Computed values

1. glassy 58.7Al2O3-41.3SrO (mol%): r2SCAN+rVV10 (remark: a learned potential made the glass; this method failed its lab check; its conductivities tend to be low) Allen-Feldman thermal conductivity (600 K) 1.14 W/(m K)
2. amorphous Si86Zn14 oxide: r2SCAN+rVV10 (remark: a learned potential made the glass; this method failed its lab check; its conductivities tend to be low) Allen-Feldman thermal conductivity (600 K) 1.05 W/(m K)
3. glassy Hf0.75Sr0.19Al0.06O1.124N0.437: r2SCAN+rVV10 (remark: a learned potential made the glass; this method failed its lab check; its conductivities tend to be low) Allen-Feldman thermal conductivity (100 K) 0.373 W/(m K), Allen-Feldman thermal conductivity (150 K) 0.494 W/(m K), Allen-Feldman thermal conductivity (200 K) 0.586 W/(m K), Allen-Feldman thermal conductivity (250 K) 0.653 W/(m K), Allen-Feldman thermal conductivity (400 K) 0.763 W/(m K), Allen-Feldman thermal conductivity (500 K) 0.797 W/(m K)
4. amorphous Ta56Ti44 oxide: r2SCAN+rVV10 (remark: a learned potential made the glass; this method failed its lab check; its conductivities tend to be low) Allen-Feldman thermal conductivity (600 K) 0.937 W/(m K)
5. amorphous In19Si17Se64: r2SCAN+rVV10 (remark: a learned potential made the glass; this method failed its lab check; its conductivities tend to be low) Allen-Feldman thermal conductivity (100 K) 0.139 W/(m K), Allen-Feldman thermal conductivity (150 K) 0.151 W/(m K), Allen-Feldman thermal conductivity (200 K) 0.156 W/(m K), Allen-Feldman thermal conductivity (250 K) 0.160 W/(m K), Allen-Feldman thermal conductivity (400 K) 0.163 W/(m K), Allen-Feldman thermal conductivity (500 K) 0.164 W/(m K)
6. glassy C52H48 (mass density 1.716 g cm⁻³): r2SCAN+rVV10 (remark: a learned potential made the glass; this method failed its lab check; its conductivities tend to be low) Allen-Feldman thermal conductivity (100 K) 0.361 W/(m K), Allen-Feldman thermal conductivity (150 K) 0.534 W/(m K), Allen-Feldman thermal conductivity (200 K) 0.675 W/(m K), Allen-Feldman thermal conductivity (250 K) 0.791 W/(m K), Allen-Feldman thermal conductivity (400 K) 1.03 W/(m K), Allen-Feldman thermal conductivity (500 K) 1.14 W/(m K)
7. glassy As39Te61: r2SCAN+rVV10 (remark: a learned potential made the glass; this method failed its lab check; its conductivities tend to be low) Allen-Feldman thermal conductivity (600 K) 0.140 W/(m K)
8. amorphous Zr43Ta37Hf13Si7 oxide: r2SCAN+rVV10 (remark: a learned potential made the glass; this method failed its lab check; its conductivities tend to be low) Allen-Feldman thermal conductivity (600 K) 0.953 W/(m K)